DFT results

According to DFT-r2SCAN, GaNb3P6O24 [R3, rhombohedral] has a calculated least direct gap of 3.53 eV.

According to DFT-HSE06, ordered Cd0.75Zn0.25Te [I-42m, tetragonal] has a calculated least direct gap of 1.71 eV and a calculated band gap with spin-orbit coupling of 1.41 eV.

According to DFT-r2SCAN, Be3P2 [P42/nmc, tetragonal] has a calculated least direct gap of 1.13 eV.

At the r²SCAN0 level, yavapaiite-type BaGeP2O8 [C2/m, monoclinic] shows a calculated least direct gap of 8.14 eV, a density of 4.30 g/cm³ and an energy above competing phases of -44 meV/atom.

According to DFT-HSE06, Mg3VO4 [P2/c] has a calculated least direct gap of 3.38 eV.

According to GW (G0W0 from r²SCAN), ordered In0.75Al0.25N [Cm, monoclinic] has a calculated least direct gap of 1.46 eV, a quasiparticle weight at valence top of 0.75, a quasiparticle weight at conduction bottom of 0.79, a calculated band gap with spin-orbit coupling of 1.46 eV and a calculated least direct gap with spin-orbit coupling of 1.46 eV.

According to DFT-HSE06, BaS4O13 [C2/c, monoclinic] has a calculated least direct gap of 7.05 eV and a calculated band gap with spin-orbit coupling of 7.05 eV.

According to DFT-HSE06, YPS4 [I41/acd] has a calculated least direct gap of 3.23 eV and a calculated band gap with spin-orbit coupling of 3.20 eV.